Simulation summary

r2SCAN run on V₃Fe₃C (space group No. 227) finished: states at the Fermi level per eV per atom of its element (V 3d) = 1.05, states at the Fermi level per eV per atom of its element (Fe 3d) = 0.50, states at the Fermi level per eV per atom of its element (C 2p) = 0.059
r2SCAN run on VPdAsO (space group No. 129) finished: states at the Fermi level per eV per atom of its element (V 3d) = 0.84, states at the Fermi level per eV per atom of its element (Pd 4d) = 0.58, states at the Fermi level per eV per atom of its element (As 4s) = 0.048, states at the Fermi level per eV per atom of its element (As 4p) = 0.91, states at the Fermi level per eV per atom of its element (O 2p) = 0.15
r2SCAN run on Fe₆CoIr (space group No. 123) finished: states at the Fermi level per eV per atom of its element (Fe 3d) = 0.26, states at the Fermi level per eV per atom of its element (Co 3d) = 0.22, states at the Fermi level per eV per atom of its element (Ir 5d) = 0.28
r2SCAN run on TiVSnC (space group No. 164) finished: states at the Fermi level per eV per atom of its element (Ti 3d) = 0.59, states at the Fermi level per eV per atom of its element (V 3d) = 0.95, states at the Fermi level per eV per atom of its element (Sn 5s) = 0.027, states at the Fermi level per eV per atom of its element (Sn 5p) = 0.16, states at the Fermi level per eV per atom of its element (C 2p) = 0.061
r2SCAN run on VS (space group P-6m2) finished: states at the Fermi level per eV per atom of its element (V 3d) = 1.29, states at the Fermi level per eV per atom of its element (S 3p) = 0.080
r2SCAN+rVV10 run on Rb4U3Se10 (space group I4/mmm) finished: states at the Fermi level per eV per atom of its element (U 6d) = 0.004, states at the Fermi level per eV per atom of its element (U 5f) = 0.63, states at the Fermi level per eV per atom of its element (Se 4p) = 0.42
r2SCAN run on Sr₄NiAu (space group No. 15) finished: states at the Fermi level per eV per atom of its element (Sr 4d) = 0.55, states at the Fermi level per eV per atom of its element (Ni 3d) = 0.29, states at the Fermi level per eV per atom of its element (Au 5d) = 0.030
r2SCAN run on Mg₃Au₁₃ (space group No. 99) finished: states at the Fermi level per eV per atom of its element (Au 5d) = 0.071
r2SCAN+rVV10 run on Ba₂Sr₄Sb₃F₂ (space group No. 139) finished: states at the Fermi level per eV per atom of its element (Ba 5d) = 1.75, states at the Fermi level per eV per atom of its element (Sr 4d) = 0.51, states at the Fermi level per eV per atom of its element (Sb 5s) = 0.004, states at the Fermi level per eV per atom of its element (Sb 5p) = 0.071, states at the Fermi level per eV per atom of its element (F 2p) = 0.035
r2SCAN run on Sc₄CoAs (space group No. 62) finished: states at the Fermi level per eV per atom of its element (Sc 3d) = 0.49, states at the Fermi level per eV per atom of its element (Co 3d) = 0.28, states at the Fermi level per eV per atom of its element (As 4s) = 0.004, states at the Fermi level per eV per atom of its element (As 4p) = 0.028
r2SCAN run on HfZn₂Ga₂ (space group No. 63) finished: states at the Fermi level per eV per atom of its element (Hf 5d) = 0.69, states at the Fermi level per eV per atom of its element (Zn 3d) = 0.008, states at the Fermi level per eV per atom of its element (Ga 4s) = 0.022, states at the Fermi level per eV per atom of its element (Ga 4p) = 0.17
r2SCAN run on CuZnGa₃ (space group No. 2) finished: states at the Fermi level per eV per atom of its element (Cu 3d) = 0.089, states at the Fermi level per eV per atom of its element (Zn 3d) = 0.010, states at the Fermi level per eV per atom of its element (Ga 4s) = 0.021, states at the Fermi level per eV per atom of its element (Ga 4p) = 0.27